Computed values

| formula | space group | functional | remark | result |
|---|---|---|---|---|
| Ba2HfSe4 | No. 139 | r2SCAN meta-GGA | without LO-TO splitting | highest phonon wavenumber at q = 0 (without LO–TO splitting) 232 cm⁻¹ |
| Au2CuInPd | No. 156 | SevenNet-0 (machine-learned potential) | - | arithmetic mean of the Voigt and Reuss shear moduli 12.64 GPa; polycrystalline Young's modulus (Hill) 36.45 GPa; elastic stiffness c11 130.8 GPa; elastic stiffness c12 109.1 GPa; elastic stiffness c13 77.33 GPa; elastic stiffness c33 157.6 GPa |